First-principles data

| Compound | Space group | Case | Method | Result |
|---|---|---|---|---|
| cubic americium dioxide | Fm-3m | - | r2SCAN | softest optical mode frequency at q = 0 (negative if unstable) 342.9 cm-1 |
| P42/mnm GeO2(110) on Pna21 BiInO3(010) | - | - | r2SCAN+rVV10 with HSE06 band edges | VBO (GeO2 − BiInO3) -1.23 eV; CBO (GeO2 − BiInO3) -1.32 eV |
| tetragonal ScGeSbO6 | P4_2nm | T/K = 300 | r2SCAN | cubic anharmonic force as a percentage of the harmonic force at classical thermal displacements 13; percentage share of four-phonon interactions in the scattering of heat-conducting phonons 3; percentage contribution of tunneling to thermal conductivity 2 |
| tetragonal ZnMg6CuO8 | P4/mmm | - | r2SCAN | rigidity modulus 116 GPa; E 284 GPa; Poisson ratio 0.23; mass per unit volume 4.47 g/cm³; modulus of hydrostatic compression 175 GPa; A_U 0.19 |